First-principles data

tetragonal O6RuSr2Zr (No. 87) / WC (remark: another spin order may be lower) / total spin moment: 1.99 μB per formula unit
hexagonal CaNi6Si4 (No. 187) / r²SCAN / magnetic moment per formula unit: 0.00 μB
rhombohedral GdNaSe2 (No. 166) / PBEsol+SOC (remark: other calculations of this phase find no net moment) / total magnetic moment: 6.95 μB per formula unit
anti-NiAs-type chromium monohydride / LAK (remark: in its own antiferromagnetic order) / net magnetic moment: 0.00 μB per formula unit
cubic double perovskite Ba2CaO6Re / r²SCAN / net magnetic moment: 1.0 μB per formula unit
monoclinic BrF2 (No. 5) / r2SCAN+rVV10 / total spin moment: 0.00 μB per formula unit
monoclinic CrIr3Rh (No. 8) / r²SCAN / net magnetic moment: 0.12 μB/formula unit
Hf2NbHS6 (P63/mmc) / r2SCAN+D4 / magnetic moment: 0.00 μB/formula unit